Task: estimate the DFT (r2SCAN) result for Sr2PdPt3Al4 (space group P-4m2).
Answer: states at the Fermi level per eV per atom of its element (Sr 4d) 0.43, states at the Fermi level per eV per atom of its element (Pd 4d) 0.23, states at the Fermi level per eV per atom of its element (Pt 5d) 0.26 and states at the Fermi level per eV per atom of its element (Al 3p) 0.50

Q: What does DFT (r2SCAN) give for orthorhombic Zr4ZnC2 (space group Cmcm)?
A: The states at the Fermi level per eV per atom of its element (Zr 4d) is 0.66, the states at the Fermi level per eV per atom of its element (Zn 3d) is 0.026 and the states at the Fermi level per eV per atom of its element (C 2p) is 0.10.

Q: What does DFT (r2SCAN) give for Sc2MgGaC (space group P4/mmm)?
A: The states at the Fermi level per eV per atom of its element (Sc 3d) is 0.63, the states at the Fermi level per eV per atom of its element (Ga 4s) is 0.018, the states at the Fermi level per eV per atom of its element (Ga 4p) is 0.96 and the states at the Fermi level per eV per atom of its element (C 2p) is 0.27.

Task: estimate the DFT (r2SCAN) result for BaAu3 (space group Pmmm).
Answer: states at the Fermi level per eV per atom of its element (Ba 5d) 0.26 and states at the Fermi level per eV per atom of its element (Au 5d) 0.042

Task: estimate the DFT (r2SCAN) result for orthorhombic MgRh4Ga3 (space group Pmmm).
Answer: states at the Fermi level per eV per atom of its element (Rh 4d) 0.25, states at the Fermi level per eV per atom of its element (Ga 4s) 0.014 and states at the Fermi level per eV per atom of its element (Ga 4p) 0.089

Q: What does DFT (r2SCAN) give for hexagonal PrRhSn (space group P-62m)?
A: The states at the Fermi level per eV per atom of its element (Pr 5d) is 0.84, the states at the Fermi level per eV per atom of its element (Rh 4d) is 0.62, the states at the Fermi level per eV per atom of its element (Sn 5s) is 0.023 and the states at the Fermi level per eV per atom of its element (Sn 5p) is 0.72.

Task: estimate the DFT (r2SCAN) result for monoclinic Hf4CoNiP2 (space group Pm).
Answer: states at the Fermi level per eV per atom of its element (Hf 5d) 0.62, states at the Fermi level per eV per atom of its element (Co 3d) 0.63, states at the Fermi level per eV per atom of its element (Ni 3d) 0.38 and states at the Fermi level per eV per atom of its element (P 3p) 0.10

Q: What does DFT (r2SCAN) give for La4RuPd (space group C2/c)?
A: The states at the Fermi level per eV per atom of its element (La 5d) is 1.17, the states at the Fermi level per eV per atom of its element (La 4f) is 0.10, the states at the Fermi level per eV per atom of its element (Ru 4d) is 0.26 and the states at the Fermi level per eV per atom of its element (Pd 4d) is 0.098.

Task: estimate the DFT (r2SCAN) result for rhombohedral Cu2Co3PdSe8 (space group R3m).
Answer: states at the Fermi level per eV per atom of its element (Cu 3d) 0.34, states at the Fermi level per eV per atom of its element (Co 3d) 0.50, states at the Fermi level per eV per atom of its element (Pd 4d) 0.61 and states at the Fermi level per eV per atom of its element (Se 4p) 0.51

Task: estimate the DFT (r2SCAN) result for Sc3ON2 (space group Immm).
Answer: states at the Fermi level per eV per atom of its element (Sc 3d) 0.36, states at the Fermi level per eV per atom of its element (O 2p) 0.038 and states at the Fermi level per eV per atom of its element (N 2p) 0.047

Task: estimate the DFT (r2SCAN) result for Ti4NiSb2 (space group I4/mcm).
Answer: states at the Fermi level per eV per atom of its element (Ti 3d) 0.73, states at the Fermi level per eV per atom of its element (Ni 3d) 0.33, states at the Fermi level per eV per atom of its element (Sb 5s) 0.005 and states at the Fermi level per eV per atom of its element (Sb 5p) 0.071

Task: estimate the DFT (r2SCAN) result for hexagonal CaRu2Zn3 (space group P6/mmm).
Answer: states at the Fermi level per eV per atom of its element (Ca 3d) 0.16, states at the Fermi level per eV per atom of its element (Ru 4d) 0.69 and states at the Fermi level per eV per atom of its element (Zn 3d) 0.018

Task: estimate the DFT (r2SCAN) result for cubic MnPdZn2 (space group Fm-3m).
Answer: states at the Fermi level per eV per atom of its element (Mn 3d) 0.42, states at the Fermi level per eV per atom of its element (Pd 4d) 0.15 and states at the Fermi level per eV per atom of its element (Zn 3d) 0.007

Task: estimate the DFT (r2SCAN) result for Ti2CP (space group P63/mmc).
Answer: states at the Fermi level per eV per atom of its element (Ti 3d) 0.99, states at the Fermi level per eV per atom of its element (C 2p) 0.096 and states at the Fermi level per eV per atom of its element (P 3p) 0.24

Task: estimate the r2SCAN+rVV10 result for trigonal NiMn2Te6 (space group P-31m).
Answer: states at the Fermi level per eV per atom of its element (Ni 3d) 0.32, states at the Fermi level per eV per atom of its element (Mn 3d) 0.20, states at the Fermi level per eV per atom of its element (Te 5s) 0.012 and states at the Fermi level per eV per atom of its element (Te 5p) 0.43

Q: What does DFT (r2SCAN) give for ZrPdAgIn (space group F-43m)?
A: The states at the Fermi level per eV per atom of its element (Zr 4d) is 0.85, the states at the Fermi level per eV per atom of its element (Pd 4d) is 0.17, the states at the Fermi level per eV per atom of its element (Ag 4d) is 0.077, the states at the Fermi level per eV per atom of its element (In 5s) is 0.014 and the states at the Fermi level per eV per atom of its element (In 5p) is 0.26.